Simulation summary

According to PBE, InGa2N3 in I-4m2 has a hole effective mass mh* harmonically averaged over directions of 0.169 mₑ.

At the LDA level, AsBiK₂S₆Sn in #143 shows a hole effective mass mh* harmonically averaged over directions of 0.808 mₑ.